Computed values

TaV₂B₆ (space group R3̄m, no. 166) by revTPSS (remark: doubtful: it includes the strain energy of another functional's geometry) → energy of mixing ΔE_mix (reference states: TaB₂ and VB₂, both in space group P6/mmm) 22.30 meV atom⁻¹